[PET-OMat-S (machine-learned potential)] MgCd3S2Se2 (R3m, rhombohedral): unit-cell volume (hexagonal axes, 24 atoms) = 653.0 Å³
[PBE] Ga2PBi (R3m, rhombohedral): unit-cell volume (hexagonal axes, 12 atoms) = 322.0 Å³, volume per atom = 26.84 Å³
[r2SCAN] Pd2InSn (Fm-3m, cubic): unit-cell volume (Z = 4) = 285.9 Å³, volume per atom = 17.87 Å³
[LDA] Rb2Ga2SeTe3 (C2, monoclinic): unit-cell volume = 530.3 Å³, number of formula units Z = 2
[HSE06] K2NaBN2 (C2/m, monoclinic): unit-cell volume = 409.0 Å³, number of atoms in the cell = 24
[PET-OMat-S (machine-learned potential)] IrAg3 (Cmmm, orthorhombic): unit-cell volume = 133.1 Å³, number of formula units Z = 2
[PBE+D3(BJ)] Sb2S3 (R-3m): unit-cell volume (hexagonal axes, 15 atoms) = 354.1 Å³
[PET-MAD-S 1.6 (machine-learned potential)] Hg2SeTe (R3m, rhombohedral): unit-cell volume (hexagonal axes, 24 atoms) = 782.8 Å³
[r2SCAN] Mn3Fe3Ge2 (P-6m2, hexagonal): unit-cell volume = 104.3 Å³, number of atoms in the cell = 8, volume per atom = 13.04 Å³
[MACE-MPA-0 (machine-learned potential)] CrCoAl (I4mm, tetragonal) (remark: doubtful: it relaxed to a cell whose proportions differ from the given one's by over 8%): unit-cell volume = 70.64 Å³, number of atoms in the cell = 6, volume per atom = 11.77 Å³
[r²SCAN+rVV10] Rb2BaMgCl6 (P21/c): unit-cell volume (20 atoms) = 607.4 Å³, volume per atom = 30.37 Å³
[HSE06] Pb2AlTaO6 (Fm-3m, cubic): unit-cell volume = 481.5 Å³, number of formula units Z = 4
[r2SCAN] La8MgCo4 (C2/m, monoclinic): unit-cell volume = 777.7 Å³, number of atoms in the cell = 26
[r2SCAN] RbCaIrH6 (F-43m): unit-cell volume = 462.2 Å³, number of formula units Z = 4
[PET-OMAD-S (machine-learned potential)] In2GaAlAs4 (Cm): unit-cell volume = 408.2 Å³, number of atoms in the cell = 16
[WC] Cd4ZnS4Te (Imm2, orthorhombic): unit-cell volume = 509.4 Å³, number of atoms in the cell = 20